{"formula": "AgAuCl2", "sg": "C2/m", "xc": "r2SCAN+rVV10", "average electron effective mass [m_0]": 0.66}